DFT results

When Ba4Ga2Te2S5 (P4/mbm) is calculated with r²SCAN+rVV10, the isochoric heat capacity (50 K) is 126 J/(mol K), the isochoric heat capacity (100 K) is 225 J/(mol K), the isochoric heat capacity (200 K) is 289 J/(mol K), the isochoric heat capacity (298 K) is 307 J/(mol K), the isochoric heat capacity (600 K) is 320 J/(mol K) and the isochoric heat capacity (1000 K) is 322 J/(mol K).
When tetragonal MnAs2O4 (P4_2/mbc) is calculated with r²SCAN+U, the isochoric heat capacity (50 K) is 29.4 J/(mol K), the isochoric heat capacity (100 K) is 65.8 J/(mol K), the isochoric heat capacity (200 K) is 113.4 J/(mol K), the isochoric heat capacity (298 K) is 137.9 J/(mol K), the isochoric heat capacity (600 K) is 163.1 J/(mol K) and the isochoric heat capacity (1000 K) is 170.1 J/(mol K).
When rhombohedral ordered Sr0.5Ca0.5F2 (R-3m) is calculated with DFT-r2SCAN, the isochoric heat capacity (50 K) is 9.9 J/(mol K), the isochoric heat capacity (100 K) is 33.3 J/(mol K), the isochoric heat capacity (200 K) is 58.5 J/(mol K), the isochoric heat capacity (298 K) is 66.6 J/(mol K), the isochoric heat capacity (600 K) is 72.6 J/(mol K) and the isochoric heat capacity (1000 K) is 74.1 J/(mol K).
We ran r²SCAN+U on suzukiite (BaVSi2O7) and found that its isochoric heat capacity (50 K) is 30 J/(mol K), its isochoric heat capacity (100 K) is 78 J/(mol K), its isochoric heat capacity (200 K) is 145 J/(mol K), its isochoric heat capacity (298 K) is 186 J/(mol K), its isochoric heat capacity (600 K) is 240 J/(mol K) and its isochoric heat capacity (1000 K) is 261 J/(mol K).
We ran DFT-r2SCAN on tetragonal ordered Mg0.5Hg0.25Zn0.25S (I-42m) and found that its isochoric heat capacity (50 K) is 12.6 J/(mol K), its isochoric heat capacity (100 K) is 25.4 J/(mol K), its isochoric heat capacity (200 K) is 39.8 J/(mol K), its isochoric heat capacity (298 K) is 44.8 J/(mol K), its isochoric heat capacity (600 K) is 48.6 J/(mol K) and its isochoric heat capacity (1000 K) is 49.4 J/(mol K).
When rhombohedral Gd3YO6 (R-3) is calculated with DFT-r2SCAN, the isochoric heat capacity (50 K) is 36 J/(mol K), the isochoric heat capacity (100 K) is 93 J/(mol K), the isochoric heat capacity (200 K) is 171 J/(mol K), the isochoric heat capacity (298 K) is 206 J/(mol K), the isochoric heat capacity (600 K) is 237 J/(mol K) and the isochoric heat capacity (1000 K) is 245 J/(mol K).
When α-cobalt(II) iodide (CoI2) is calculated with r²SCAN+U+rVV10, the isochoric heat capacity (50 K) is 39.6 J/(mol K), the isochoric heat capacity (100 K) is 61.8 J/(mol K), the isochoric heat capacity (200 K) is 71.1 J/(mol K), the isochoric heat capacity (298 K) is 73.2 J/(mol K), the isochoric heat capacity (600 K) is 74.4 J/(mol K) and the isochoric heat capacity (1000 K) is 74.7 J/(mol K). In experiments on CoI2 (P-3m1), the heat capacity is 75.7 J/(mol K) (298.15 K).
When ZnInMoF6 (P312) is calculated with r²SCAN+U, the isochoric heat capacity (50 K) is 61.2 J/(mol K), the isochoric heat capacity (100 K) is 113.4 J/(mol K), the isochoric heat capacity (200 K) is 172.8 J/(mol K), the isochoric heat capacity (298 K) is 196.2 J/(mol K), the isochoric heat capacity (600 K) is 216.9 J/(mol K) and the isochoric heat capacity (1000 K) is 221.4 J/(mol K).